formula, space group, case, functional, result
RbNi₆In₄, P-3m1, -, r2SCAN+rVV10, Wulff-shape surface energy Σγ_hkl A_hkl/ΣA_hkl 0.35 J/m²; relative area of the most exposed facet family in the Wulff construction 77 %; ECS flatness 6.4; elongation ratio of the Wulff shape 1; sphericity of the Wulff shape 0.54; formation energy of a 5 nm nanoparticle -0.030 eV per atom
KIrO₃, Pn-3, -, DFT-r2SCAN, ⟨q_Bader⟩(K) 0.87 e; ⟨q_Bader⟩(Ir) 2.05 e; ⟨q_Bader⟩(O) -0.97 e
Li₄VI₆F, Cm, -, r2SCAN+U+rVV10 shifted to the HSE06 gap, "refractive index (589 nm, 9° from c) 2.25; n(589 nm) at 11° from the b axis 2.38; n (λ = 589 nm, E nearly ⊥ bc) 2.61"
Bi₂MoO₆(130) slab, Cmce, -, DFT-r2SCAN, surface energy 0.5 J/m²
InGaZnO4, P2/m, "Al on Zn's site next to a vacancy of Zn, an ordered alloy", DFT-r2SCAN, "ΔE relative to the closest pair (lowest found, q = -1, d = 4.61 Å) 0.23 eV; ΔE relative to the closest pair (lowest found, q = -1, d = 4.68 Å) 0.15 eV"
Na₄Pu₃SbS₈, R-3m, -, DFT-r2SCAN, J_s 0.46 T
TiNbMo₂N₂, P4mm, -, DFT-r2SCAN, ΔE_f -1.0 eV per atom
KNaTeO3·3H2O, P31c, -, DFT-r2SCAN, magnitude of C_Q(Na) 0.637 MHz; max. NQR freq. (Na) 0.319 MHz; V_zz(Te) -42.2 ×10²¹ V/m²; (V_xx − V_yy)/V_zz at the Te site 0.00